Q: What does r2SCAN+rVV10 give for I4/mmm Gd2BiO2(101) on Pnma TiSi(110)?
A: The interfacial work of separation is 1.38 J m⁻², the shortest interfacial contact distance is 1.88 angstrom and the contact potential difference Φ(Gd₂BiO₂) − Φ(TiSi) is -2.17 eV.

Task: estimate the r2SCAN+rVV10 result for CsN₃(110) (I4/mcm)/BaTiO₃(210) (P4mm).
Answer: interfacial work of separation 0.963 J m⁻², shortest interfacial contact distance 2.76 angstrom and interface dipole -2.30 eV

Task: estimate the r2SCAN+rVV10 result for AlAs(110) (F4̄3m)/MoS₂(0001) (R3m).
Answer: interfacial work of separation 0.254 J m⁻², shortest interfacial contact distance 3.45 angstrom and interface dipole -0.114 eV

Task: estimate the r2SCAN+rVV10 result for TiTe₂(0001) (P3̄m1)/CuInS₂(101) (I4̄2d) (remark: this method failed a lab check: work of separation).
Answer: interfacial work of separation 0.249 J m⁻²

Q: What does r2SCAN+rVV10 give for the interface between Sn(100) and Hf-terminated orthorhombic perovskite-structured SrHfO₃(101) (remark: this method failed a lab check: a work of adhesion's change between two substrates)?
A: The interfacial work of separation is 0.66 J m⁻², the min(W_sep, 2γ_metal) is 0.66 J m⁻² and the wetting angle is 84 deg.

Task: estimate the r2SCAN+rVV10 result for Ho(101̄0) (P6₃/mmc)/CdS(110) (F4̄3m) (remark: this method failed a lab check: work of separation).
Answer: interfacial work of separation 2.51 J m⁻²

Task: estimate the r2SCAN+rVV10 result for WSe₂(0001) (P6₃/mmc)/SrGeTeO₆(0001) (P312).
Answer: interfacial work of separation 0.32 J m⁻², shortest interfacial contact distance 3.13 angstrom and interface dipole 0.43 eV

Q: What does r2SCAN+rVV10 give for the interface between TiN(001) and CuAl2-structured W₂B(101)?
A: The interfacial work of separation is 2.81 J m⁻², the min(W_sep, 2γ_metal) is 2.81 J m⁻², the wetting angle is 55 deg and the separation between the metal and substrate slabs is 2.09 angstrom.

Task: estimate the r2SCAN+rVV10 result for I-42d ZnGeAs2(110) on F-43m AlAs(110).
Answer: interfacial work of separation 1.77 J m⁻², shortest interfacial contact distance 2.43 angstrom and interface dipole 0.124 eV

Q: What does r2SCAN+rVV10 give for Gd₂Ti₂O₇(110) (Fd3̄m)/Ba₃MgNb₂O₉(112̄0) (P3̄m1)?
A: The interfacial work of separation is 1.42 J m⁻², the shortest interfacial contact distance is 2.02 angstrom and the interface dipole is -0.17 eV.

Q: What does r2SCAN+rVV10 give for SrS(100) (Fm3̄m)/TiNiSn(110) (F4̄3m), fit 2?
A: The interfacial work of separation is 0.809 J m⁻², the shortest interfacial contact distance is 2.42 angstrom and the interface dipole is -2.12 eV.

Task: estimate the r2SCAN+rVV10 result for AlSb(110) (F4̄3m)/InP(110) (F4̄3m).
Answer: interfacial work of separation 1.70 J m⁻², shortest interfacial contact distance 2.35 angstrom and interface dipole -0.0309 eV